Formula  Symmetry  Method  Vibrational Helmholtz energy A_vib at 50 K [meV/atom]  Vibrational Helmholtz energy A_vib at 100 K [meV/atom]  Vibrational Helmholtz energy A_vib at 200 K [meV/atom]  Vibrational Helmholtz energy A_vib at 298 K [meV/atom]  Vibrational Helmholtz energy A_vib at 600 K [meV/atom]  Vibrational Helmholtz energy A_vib at 1000 K [meV/atom]
Ag2GaS3  Cc  r²SCAN  32  26  4  -28  -170  -417
BiGdO4  P2_1/c  r²SCAN  58  56  44  25  -73  -258
CO2  P42/mnm  r2SCAN+rVV10  115  111  95  73  -28  -209
Ba2Cu7(AsO4)6  P-1  r²SCAN  69  67  56  38  -53  -228
AuCrS2  R-3m  r²SCAN  42  38  21  -5  -126  -345
Bi4Mg5Sr  P-3m1  r2SCAN+rVV10  23  17  -9  -47  -205  -475
Li4SrBi2  R-3m  r²SCAN  35  30  9  -22  -158  -397
FeO4Y  I4_1/amd  r2SCAN+U  65  64  54  36  -54  -229